Simulation summary

amorphous Ge0.43Sb0.23Te0.16Se0.18 was studied in r²SCAN with HSE06's shift (remark: a learned potential made the glass; this method failed a lab check: Tauc gap, between like materials), where its computed Tauc gap energy E_T equals 0.405 eV.

Within r²SCAN with HSE06's shift, amorphous Ta57Ti43 oxide (remark: a learned potential made the glass) is found to have a computed Tauc gap energy E_T of 4.260 eV and a refractive index at 633 nm of 2.223.

amorphous Zr65Ba19Ti16 oxide was studied in r²SCAN with HSE06's shift (remark: a learned potential made the glass), where its computed Tauc gap energy E_T equals 4.768 eV and its refractive index at 633 nm equals 2.117.

Within r²SCAN with HSE06's shift, amorphous As37Ge23Te40 (remark: a learned potential made the glass; this method failed a lab check: Tauc gap, between like materials) is found to have a computed Tauc gap energy E_T of 0.704 eV.

Within r²SCAN with HSE06's shift, amorphous SiCaBOxNy (Si:Ca:B = 61:22:17, O:N = 42:58) (remark: a learned potential made the glass) is found to have a computed Tauc gap energy E_T of 5.029 eV and a refractive index at 633 nm of 1.847.

Within r²SCAN with HSE06's shift, amorphous Al0.62Si0.28Zr0.1O1.69 (remark: a learned potential made the glass) is found to have a computed Tauc gap energy E_T of 5.899 eV and a refractive index at 633 nm of 1.689.

Within r²SCAN with HSE06's shift, amorphous Si0.9Zn0.1O1.9 (remark: a learned potential made the glass) is found to have a computed Tauc gap energy E_T of 5.946 eV and a refractive index at 633 nm of 1.488.

amorphous Al0.51Si0.36B0.13O1.68 was studied in r²SCAN with HSE06's shift (remark: a learned potential made the glass), where its computed Tauc gap energy E_T equals 6.247 eV and its refractive index at 633 nm equals 1.559.

Within r²SCAN with HSE06's shift, amorphous Ge47Se31Te22 (remark: a learned potential made the glass; this method failed a lab check: Tauc gap, between like materials) is found to have a computed Tauc gap energy E_T of 0.660 eV.